vdW-DF-cx gives YScAu₄ (space group C2/m, monoclinic) a DOS near EF (about ±0.2 eV) of 0.362 states/eV per atom.

r²SCAN gives Tl₂MgF₄ (space group I4/mmm, tetragonal) an εs of 28.3.